Simulation summary

r2SCAN+rVV10 gives MnFeSe2I [Pmmm] (remark: the magnetic order is undecided) a maximum local magnetic moment of 3.74 Bohr magnetons, a magnetization of 0.00 T, an absolute spin polarisation at the Fermi level of 0.00 % and an E(lowest non-FM order) − E(FM) of -394 meV per magnetic atom.
r2SCAN+rVV10 gives P42/mnm GeO2(100) on I-42d CdSnP2(110) a work of separation W_sep of 0.741 J/m^2, a shortest interfacial contact distance of 2.12 Å and an interface dipole potential step ΔV of 1.31 eV.
r2SCAN predicts that a chemically disordered alloy of MnIr0.75Rh0.25 [P4/mmm, No. 123] has an average sphere-integrated spin moment magnitude per Mn atom of 3.47 Bohr magnetons.
MACE-MPA-0 (machine-learned potential) predicts that CsInS2 [R-3m, No. 166] has a cell volume per atom of 27.7 Å³/atom.
PBEsol predicts that NiRh4Si2 [R-3m, No. 166] has an E_form of -0.61 eV/atom.
GFN1-xTB (tight binding) predicts that the Ga_{Sn} defect in Pt4Se10Sn [P-3m1, No. 164] (1 out of 4) has a DOS within ~0.4 eV of EF of 0.285 states/eV per atom.
r2SCAN+U+rVV10 gives CaMnBr4 [C2/m] a Vzz at the Ca nucleus of 0.86 ×10²¹ V/m², an electric field gradient asymmetry η at the calcium nucleus of 0.78, an absolute value of eQV_zz/h at the calcium nucleus of 0.848 MHz, a frequency of the uppermost Ca NQR line of 0.170 MHz, a Vzz at the Mn nucleus of 1.01 ×10²¹ V/m² and an electric field gradient asymmetry η at the manganese nucleus of 0.59.
PET-MAD-S 1.6 (machine-learned potential) gives ordered In0.5Al0.5Te [I4/mcm, No. 140] (initial symmetry C2/c) a ΔE (vs. I4/mcm phase) of 0 meV/atom.
r2SCAN gives the (001) surface of FePtSb4 [P21/c] a vacuum work function of 4.83 eV.
r2SCAN predicts that Hf3Pd [P4/mmm, No. 123] has an absorption cross section per unit volume of a small sphere in water from 400 to 700 nm of 17 μm²/μm³ and an absorption cross section per unit volume of a small sphere in water from 700 to 1350 nm of 4.4 μm²/μm³.
r2SCAN+U gives Fr3Mn2O8 [R-3m, No. 166] a mean net atomic charge of Fr from Bader analysis of 0.93 e, a mean net atomic charge of Mn from Bader analysis of 2.03 e and a mean net atomic charge of O from Bader analysis of -0.86 e.
r2SCAN gives B2Fe4V9 [Cmmm, No. 65] (remark: the magnetic order is undecided) a magnetic moment of 0.36 μ_B/atom.
r2SCAN predicts that a neutral O vacancy in YMoO3 [Pnma] (O-rich) has an E_form of 5.38 eV.
r2SCAN+rVV10 gives CsScSe5Th [Cmcm, No. 63] a selenium 4p occupation number per atom of 4.6 and a mean energy of the filled selenium 4p states measured from the valence band edge of -2.15 eV.
r2SCAN+rVV10 gives Ca2Ge2LaZn2 [R-3m, No. 166] a Vzz at the Ca nucleus of -0.17 ×10²¹ V/m², an electric field gradient asymmetry η at the calcium nucleus of 0.00, an absolute value of eQV_zz/h at the calcium nucleus of 0.168 MHz, a frequency of the uppermost Ca NQR line of 0.036 MHz, a Vzz at the La nucleus of 2.98 ×10²¹ V/m² and an electric field gradient asymmetry η at the lanthanum nucleus of 0.00.
r2SCAN+U predicts that Na2O7RaU2 [I4/mmm, No. 139] has a me* in the ab plane of 3.1 m₀.
r2SCAN gives the Ta_{Mn} defect in G-phase Al12Mn (1 out of 4) a DOS within ~0.4 eV of EF of 0.312 states/eV per atom.
r2SCAN gives AgO48Pb16Ti3Zr12 [P1, No. 1] an E_form of -2.52 eV/atom.
r2SCAN+U shifted to the HSE06 gap gives AgCaF6Ni [C2/c, No. 15] an index of refraction for b-polarized light (589 nm) of 2.14, a refractive index at 589 nm in a direction 20° from the a axis of 2.26 and a n (λ = 589 nm, E at 20° to c) of 2.26.
r2SCAN predicts that Al2CdS3Se [P1, No. 1] has a convex hull distance ΔE_hull of 3 meV/atom, a cohesion energy of 3.92 eV/atom and a crystal density of 3.44 g/cm³.
r2SCAN predicts that AlMg6Zn [Cmmm, No. 65] (ordered, space group Cmmm) has an E_form of 0.00 eV/atom.
MACE-MPA-0 (machine-learned potential) predicts that CHfN3Zr3 [P4mm, No. 99] has a cell volume per atom of 12.3 Å³/atom.
HSE06+BSE predicts that SiGeO4 [Cc] (-0.8% biaxial strain in the (001) plane) has a binding energy Eb of the lowest-energy direct exciton of 1.351 eV and a refractive index n at 589 nm with electron-hole interaction of 1.624.
r2SCAN predicts that BaFeIrP2 [I-4m2] has a density of states at the Fermi level with spin-orbit coupling of 0.69 per eV per atom.
r2SCAN predicts that ordered Mg2Ta0.5Nb0.5N3 [Cm, No. 8] (at 5 gigapascals) has a calculated lowest direct bandgap of 2.200 eV.
PBEsol gives CsF6LiZr [P312, No. 149] (-1.5% (0001) biaxial strain) a cell volume per atom of 18.2 Å³/atom.
HSE06+SOC predicts that holes in BaO8TiV2 [C2/m, No. 12] has a Seebeck coefficient at 600 K and a carrier concentration of 1e+18 cm⁻³ of 736 μV/K, a Seebeck coefficient at 600 K and a carrier concentration of 1e+19 cm⁻³ of 538 μV/K, a Seebeck coefficient at 600 K and a carrier concentration of 1e+20 cm⁻³ of 340 μV/K and a Seebeck coefficient at 600 K and a carrier concentration of 1e+21 cm⁻³ of 148 μV/K.
HSE06 gives Br6HgKLa [P312, No. 149] (at 1 gigapascals) a cell volume per atom of 36.2 Å³/atom.
r2SCAN gives AgMg4Zn [I422, No. 97] a Bader volume averaged over Mg sites of 11.1 Å³, a Bader volume averaged over Ag sites of 40.0 Å³ and a Bader volume averaged over Zn sites of 34.9 Å³.
r2SCAN+rVV10 gives cubic PbTe (110) grown on rhombohedral SrZrN2 (10-14) a work of separation W_sep of 0.657 J/m^2, a shortest interfacial contact distance of 2.31 Å and an interface dipole potential step ΔV of 1.33 eV.
r2SCAN+U gives Ca2Fe22O33 [P1, No. 1] a m*_DOS (electrons) of 2.1 m₀, an electron effective density of states (Nc) at 300 K of 7.7e+19 per cm³, an energy distance to the next-lowest conduction band with the same spin orientation of 0.05 eV, an energy separation to the opposite-spin conduction band minimum of 0.52 eV, a hole eff. mass of 13 m₀ and a hole DOS effective mass of 6.6 m₀.
r2SCAN gives AsBiPd4 [P2_1/m, No. 11] a CIE L* of 79, an a* coordinate in CIELAB color space of 0.00, a CIELAB yellow-blue coordinate b* of 3 and a chroma (C*ab) of 3.